Calculated properties

Q: What does HSE06 + spin-orbit coupling give for hole transport in ilmenite-type O$_3$SnTi (R$\bar{3}$, no. 148)?
A: The Seebeck coefficient at 300 K (doping 1e+18 per cm³) is 386 μV/K, the Seebeck coefficient at 300 K (doping 1e+19 per cm³) is 197 μV/K and the Seebeck coefficient at 300 K (doping 1e+20 per cm³) is 61 μV/K.

Q: What does r²SCAN give for FeNi5Pd12 (Cmmm)?
A: The electrons per atom (filled shells, Fe 3d) is 6.4, the band centre from the Fermi level (filled shells, Fe 3d) is -4.01 eV, the electrons per atom (filled shells, Ni 3d) is 8.7, the band centre from the Fermi level (filled shells, Ni 3d) is -2.11 eV, the electrons per atom (filled shells, Pd 4d) is 9.3 and the band centre from the Fermi level (filled shells, Pd 4d) is -2.95 eV.

Task: estimate the PBEsol result for Al$_2$Co$_2$Ir$_2$MnTi (P$\bar{4}$m2, no. 115).
Answer: density of states within about 0.4 eV of the Fermi level 0.302 states/eV per atom, spin polarisation near the Fermi level 59.79 % and largest spin moment on one atom 3.106 μB

Task: estimate the HSE06 result for AsO$_3$Tl (R$\bar{3}$, no. 148).
Answer: theoretical least direct gap 3.48 eV, theoretical band gap with spin-orbit coupling 2.93 eV and theoretical least direct gap with spin-orbit coupling 3.32 eV